monoclinic HgCd2S3 (Cc); r2SCAN + SOC (remark: The undoped crystal's own electrons and holes change the coefficient by 10 μV/K or more up to 10¹⁸ per cm³ at 900 K, and the second set's often at heavier doping and lower temperature too. Those values hang on the gap, and on giving electrons and holes the same relaxation time. r2SCAN usually makes a gap too narrow. HSE06 gives these bands a gap of 1.51 eV); intrinsic electrical conductivity in the most conductive direction divided by the relaxation time at 600 K: 0.00071 ×10¹⁸ per Ω m s; intrinsic electrical conductivity in the most conductive direction divided by the relaxation time at 900 K: 0.026 ×10¹⁸ per Ω m s; second-largest eigenvalue of the σ/τ tensor at zero doping and 600 K: 0.00070 ×10¹⁸ per Ω m s; second-largest eigenvalue of the σ/τ tensor at zero doping and 900 K: 0.025 ×10¹⁸ per Ω m s; undoped electrical conductivity over relaxation time along the third principal axis at 600 K: 0.00069 ×10¹⁸ per Ω m s; undoped electrical conductivity over relaxation time along the third principal axis at 900 K: 0.025 ×10¹⁸ per Ω m s
tetragonal La6AlSn (P4/mmm); DFT-r2SCAN; C11: 62.7 GPa; C12: 29.9 GPa; C13: 29.2 GPa; C33: 65.7 GPa; C44: 29.8 GPa; C66: 29.1 GPa